Simulation summary

Au2Pd3Y (space group Cmmm) / DFT (r2SCAN) / interband imaginary permittivity ε″ at 0.5 eV: 27 / interband imaginary permittivity ε″ at 0.75 eV: 18 / interband imaginary permittivity ε″ at 1 eV: 23 / interband imaginary permittivity ε″ at 1.25 eV: 20 / interband imaginary permittivity ε″ at 1.5 eV: 20 / interband imaginary permittivity ε″ at 2 eV: 17
Mo4W2V5 (space group C2/m) / DFT (r2SCAN) / 46 component of the elastic stiffness tensor in Voigt notation: -5.1 GPa
Bi3SbIn4O12 (space group Pm) / HSE12 / electron band mass: 0.63 m0
Co3Nb2Ge (space group P63/mmc) / DFT (r2SCAN) / formation enthalpy: -0.24 eV per atom
Ge3Si13 (space group P1), Al atom occupying a Ge lattice site, Wyckoff position 1a at (0.5, 0.82, 0.06), chemical potentials most favourable to the defect / r2SCAN with HSE06 band edges / defect formation energy with E_F halfway between the VBM and CBM: 0.57 eV
Ca3AlGa2Si2NbO14 (space group C2) / HSE06+BSE / E_b (lowest direct exciton): 1.417 eV / energy of the lowest optically active exciton: 4.072 eV / refractive index at 589 nm including excitonic effects: 1.913
tetragonal yttrium oxyfluoride (space group P4/nmm) / DFT (r2SCAN) / frequency of the strongest Raman-active phonon: 160 cm⁻¹ / percentage of the total Raman spectral area in the strongest line: 40 / scattering efficiency of the strongest Raman line: 80 ×10⁻⁹ per cm per sr / total Raman scattering efficiency: 200 ×10⁻⁹ per cm per sr / average electronic permittivity ε_el: 3.21
Zn8NbMn3 (space group P3m1), external pressure of 10 GPa / DFT (r2SCAN) / magnetic moment per atom: 0.73 Bohr magnetons per atom
Ni5V (space group Cmmm) / DFT (r2SCAN) / modulus of rigidity (G): 94.7 GPa / modulus of elasticity: 250 GPa / lateral contraction ratio ν: 0.32 / density ρ: 8.90 g/cm³ / bulk modulus: 231 GPa / A^U: 1.5
AuIr3Y4 (space group P4/mmm), uniaxial strain ε = +3% along [100] / BLYP / N(E) within ~0.2 eV of E_F: 0.480 states/eV per atom
MoBaSbO6 (space group P312) / r2SCAN+U and HSE06 (remark: signs depend on the cell's orientation) / d14: 2.0 pC/N / d22: -0.1 pC/N
RhMoV2 (space group P4/mmm) / DFT (r2SCAN) / V 3d projected DOS at the Fermi level (states/eV per V atom): 1.34 / Mo 4d projected DOS at the Fermi level (states/eV per Mo atom): 0.27 / Rh 4d projected DOS at the Fermi level (states/eV per Rh atom): 0.84
KBBF (KBe2(BO3)F2) (space group R32) / DFT (r2SCAN) / m_e* (DOS): 0.59 m0 / CB effective density of states at 300 K: 1.1e+19 cm⁻³ / splitting between the lowest and second-lowest conduction bands: 1.85 eV / valence-band hole effective mass: 3.5 m0 / m_dh*: 7.6 m0 / hole effective density of states (Nv) at 300 K: 5.2e+20 cm⁻³
Zn5La(10-11) slab (space group P6/mmm), Zn-terminated, with Zn and Zn beneath / DFT (r2SCAN) / WF: 4.19 eV
Ba2ZrS4 (space group I4/mmm), self-trapped electron / r2SCAN+rVV10 (remark: The perfect crystal gains by a distortion that a defect or a carrier set off in another calculation, so it is probably unstable at 0 K, and these numbers are for the undistorted form; no self-trapped carrier was found) / self-trapping energy E_ST: 0.00 eV
rock-salt magnesium oxide, Cl hopping between interstitial positions, charge state +1 / DFT (r2SCAN) (remark: this method missed its lab check) / ΔE_m for three-dimensional migration: 2.10 eV
Ir7Mo (space group Fm-3m), neutral vacancy on the Ir sublattice (next to 10 Ir and 2 Mo), Ir-rich limit, 32-atom supercell / MACE-MPA-0 (machine-learned potential) / E_form: 2.34 eV
Au4Rb3Cs (space group R-3m) / r2SCAN shifted to the HSE06 gap+SOC / refractive index n (λ → ∞): 2.55 / high-frequency dielectric constant ε_∞: 6.51 / refractive index at 589 nm: 3.25 / Δn (long-wavelength limit): 0.002 / Δn at 589 nm: 0.003 / direct absorption edge (α = 1 μm⁻¹): 1.47 eV
Rb2ZrH6 (space group Ama2) / DFT (r2SCAN) / m_e* (DOS): 1.6 m0 / CB effective density of states at 300 K: 5.3e+19 cm⁻³ / splitting between the lowest and second-lowest conduction bands: 0.05 eV / valence-band hole effective mass: 1.7 m0 / m_dh*: 1.8 m0 / hole effective density of states (Nv) at 300 K: 6e+19 cm⁻³
FeMnTe4 (space group P2/m) / r2SCAN+rVV10 / magnetic moment per atom: 0.90 Bohr magnetons per atom
Al(OH)2Br·2H2O(010) slab (space group C2/c), terminated by 2 H, with 2 O beneath, from the bulk band edges / r2SCAN+rVV10 / surface electron affinity: 1.52 eV
CuLaSrTe2S (space group Cmcm) / r2SCAN+rVV10 / first-order pressure coefficient of the electronic gap: -53.5 meV/GPa / theoretical V(dE_g/dV): 2.63 eV / theoretical dE_g^dir/d ln V: 1.81 eV / bulk modulus: 49.1 GPa
Y2Sc (space group I4/mmm) / DFT (r2SCAN) / bulk resistivity times mean free path along the axis where the product is largest: 54.6 ×10⁻¹⁶ Ω m² / current spin polarization: 39 %
Ti2CBi (space group R-3m) / DFT (r2SCAN) / interband imaginary permittivity ε″ at 0.5 eV: 67 / interband imaginary permittivity ε″ at 0.75 eV: 41 / interband imaginary permittivity ε″ at 1 eV: 28 / interband imaginary permittivity ε″ at 1.25 eV: 21 / interband imaginary permittivity ε″ at 1.5 eV: 22 / interband imaginary permittivity ε″ at 2 eV: 20